compound  symmetry  functional  remark  result
Bi15ScO24  P1, #1  r²SCANh  -  total spin moment 0.00 μB per formula unit
ZrMnGe  I4/mmm, #139  r2SCAN meta-GGA  -  net magnetic moment 0.00 μB per formula unit
Mn2Ge  P63/mmc, #194  r2SCAN meta-GGA  other calculations of this phase find no net moment  magnetic moment per formula unit 6.42 μB
CeNi4Cd  F-43m  r2SCAN meta-GGA  -  net moment per formula unit 0.1 μB